First-principles data

compound & symmetry & system & functional & remark & result \\
\hline
HfHSeI & R3m & - & r2SCAN+rVV10 shifted to the HSE06 gap & - & refractive index in the long-wavelength limit 2.79; ε_inf 7.81; RI at 589 nm 3.03; birefringence in the long-wavelength limit 0.143; birefringence Δn at 589 nm 0.207; threshold energy for direct absorption of 1 per micrometer 2.95 eV \\
SrScCuSeTe2 & Cmcm & - & PBEsol & - & cell volume per atom 24.8 A^3/atom \\
Zr2RuCo3 & R-3m & - & HSE06 & doubtful: the cells may be in different spin or electronic states, so their differences needn't come from the stated change & enthalpy of formation 0.08 eV per atom \\
Mn2CoRh9 & P4/mmm & - & r2SCAN & - & partial DOS of Mn 3d states at E_F per eV and Mn atom 0.50; partial DOS of Co 3d states at E_F per eV and Co atom 0.87; partial DOS of Rh 4d states at E_F per eV and Rh atom 0.98 \\
CrB2O6 & Ibam & - & HSE06 & - & calculated energy gap 2.74 eV \\
Rb3Sc2PuS6 & C2/m & - & r2SCAN+rVV10 & - & size of the spin moment per plutonium atom with spin-orbit interaction included 4.51 μ_B; net spin magnetisation including spin-orbit coupling 4.85 μB per formula unit \\
K3NpF6 & P2_1/c & - & HSE06 & - & calculated energy gap 2.64 eV \\
Hf6As2S & C2/m & - & r2SCAN & - & minimum Hf–S interatomic distance 2.50 Å; minimum Hf–As interatomic distance 2.75 Å \\
HfAu5 & C2/m & - & r2SCAN & - & mean atoms-in-molecules (AIM) charge on Hf 1.97 e; mean atoms-in-molecules (AIM) charge on Au -0.39 e \\
Ag3InGa2Se6 (103) surface & I-4 & terminated by 3 Se, with In2Ga beneath, from the bulk band edges & HSE06 & - & VBM depth below vacuum 6.03 eV \\
V2MoSiO6 & P1 & 600 K & r2SCAN+U & - & lattice thermal conductivity κ_L 6.0 W/m·K; lattice thermal conductivity κ_pure of isotopically pure material 6.0 W/m·K; lattice contribution to the thermal conductivity with 100 nm grains 4.4 W/m·K; lattice thermal diffusivity 1.6 mm²/s; volumetric heat capacity at constant volume 3.76 MJ/(m³ K); heat-capacity-weighted mean anharmonic linewidth relative to frequency (%) 3.1 \\
Cs2Pa3UO12 & R-3m & - & HSE06 & - & calculated single-spin-channel band gap 4.09 eV \\
PrNiGe2 & Cmcm & - & r2SCAN & - & number of 4p electrons per germanium atom in filled states 2.8; occupied Ge 4p band centre relative to E_F -3.23 eV \\
Ba2Pd3Zn5 & Ibam & - & r2SCAN & - & plasma frequency ω_p 3.64 eV; rms electron group velocity at E_F 5.21 ×10⁵ m/s; ρ·λ 21.0 ×10⁻¹⁶ Ω m²; ω_p,min 3.37 eV; maximum plasma frequency 3.88 eV; ρ × λ (best axis) 19.6 ×10⁻¹⁶ Ω m² \\
Eu2CuTe4 & P-4m2 & - & r2SCAN+rVV10 & - & minimum Cu–Te interatomic distance 2.62 Å; Te–Te nearest-neighbor distance 3.15 Å; minimum Eu–Cu interatomic distance 3.24 Å \\
Tb2Fe2Si2C & C2/m & - & r2SCAN & - & occupied C 2p band centre relative to E_F -3.72 eV \\
IrSF & R3m & substitutional selenium on the sulfur site, 1-in-16 replacement & r2SCAN+D3(BJ) & - & calculated maximum gap around the Fermi energy 1.488 eV; calculated HOMO-LUMO gap 1.488 eV \\
MgSe0.511Te0.489 & F-43m & random mixed crystal & r2SCAN+rVV10 & - & mixing energy 15.6 meV atom⁻¹; alloy interaction parameter 0.125 eV per shared site; D_calc 3.59 g/cm³; excess volume relative to Vegard's law -0.3 % \\
ErBO3 & C2/c & 600 K & r2SCAN & - & lattice thermal conductivity κ_L 3.1 W/m·K; lattice thermal conductivity κ_pure of isotopically pure material 3.1 W/m·K; lattice contribution to the thermal conductivity with 100 nm grains 2.3 W/m·K; lattice thermal diffusivity 0.92 mm²/s; volumetric heat capacity at constant volume 3.36 MJ/(m³ K); heat-capacity-weighted mean anharmonic linewidth relative to frequency (%) 4.4 \\
Ce2PmSm3N6 & C2/m & - & r2SCAN & - & number of 5d electrons per cerium atom in filled states 1.7; occupied Ce 5d band centre relative to E_F -2.96 eV; number of 4f electrons per cerium atom in filled states 1.0; occupied Ce 4f band centre relative to E_F -1.14 eV; number of 5d electrons per promethium atom in filled states 1.5; occupied Pm 5d band centre relative to E_F -2.80 eV \\
C12H12ClCuN4O4S4 & P-1 & - & r2SCAN+rVV10 & - & formation energy relative to the convex hull 544 meV atom⁻¹; cohesive energy of the solid 4.39 eV per atom; D_calc 1.88 g/cm³ \\
PdCrO4 & Cmmm & - & r2SCAN & - & bandgap pressure coefficient α_P 9.4 meV/GPa; calculated hydrostatic deformation potential of the gap (dE_g/dlnV) -2.32 eV; calculated direct band gap deformation potential ∂E_g,dir/∂ln V -1.35 eV; log-log slope of magnetic moment versus volume 0.65; incompressibility K 248 GPa \\
In2SbAs & P-4m2 & - & r2SCAN+rVV10 & without LO-TO splitting & highest optical phonon frequency at Γ 202 cm-1 \\
Ba2CaCrN4 & Pmmn & - & r2SCAN shifted to the HSE06 gap & - & refractive index for 589 nm light polarised parallel to the a-axis 2.70; real part of the refractive index for E ∥ b at 589 nm 2.77; RI at 589 nm (along c) 2.67 \\